Calculated properties

* monoclinic InAu₂SnBi (C2/m, No. 12): PET-OMAD-S (machine-learned potential) unit cell volume (Z = 4) 487.7 Å³, volume per atom 24.39 Å³
* half-Heusler LiZnAs (F-43m): PET-OMAD-S+D3(BJ) (machine-learned potential) unit cell volume 193.5 Å³, number of formula units Z 4, volume per atom 16.12 Å³
* tetragonal Ga₂AlAs₂Sb (I4̄m2, No. 119): PET-OMat-S+D3(BJ) (machine-learned potential) unit-cell volume (12 atoms) 297.0 Å³
* BeZn3SeTe3 (Cm): r2SCAN meta-GGA volume of the conventional unit cell 409.2 Å³, number of formula units Z 2, volume per atom 25.57 Å³
* LiTa3OsB5 (P-1): DFT (PBE) volume of the unit cell 213.0 Å³, number of formula units Z 2, volume per atom 10.65 Å³
* monoclinic CoFe (P2/c, No. 13): PET-OMat-S (machine-learned potential) unit cell volume (8 atoms) 91.04 Å³, volume per atom 11.38 Å³
* Ga2B2N3Sb (R3m): PET-OMAD-S (machine-learned potential) unit cell volume (hexagonal axes) 278.6 Å³, number of formula units Z 3, volume per atom 11.61 Å³
* monoclinic Li₂MgHfO₄ (P2/c, No. 13): r2SCAN meta-GGA cell volume (16 atoms) 159.2 Å³, volume per atom 9.950 Å³